| crystal | space group | functional | result |
|---|---|---|---|
| AuAlS2 | P2/c | r2SCAN meta-GGA | 5d-projected electron count per Au site in the occupied bands 9.6; band center ε_5d − E_VBM of occupied Au states -3.58 eV; 3p-projected electron count per Al site in the occupied bands 1.7; 3p-projected electron count per S site in the occupied bands 4.7; band center ε_3p − E_VBM of occupied S states -4.01 eV |
| RbSm2CuS4 | Cmcm | r2SCAN meta-GGA | 4p-projected electron count per Rb site in the occupied bands 6.0; band center ε_4p − E_VBM of occupied Rb states -10.63 eV; 5d-projected electron count per Sm site in the occupied bands 1.9; 3d-projected electron count per Cu site in the occupied bands 9.7; band center ε_3d − E_VBM of occupied Cu states -1.70 eV; 3p-projected electron count per S site in the occupied bands 4.9 |